DFT results

Within r2SCAN meta-GGA, Na2PtH4 (space group #139) is found to have a modulus of rigidity of 14.2 GPa, a Young's modulus of 36.0 GPa, a Poisson's coefficient ν of 0.27, a crystallographic density Dx of 4.53 g/cm³, a bulk modulus B of 25.9 GPa and an elastic anisotropy index Aᵁ of 0.54.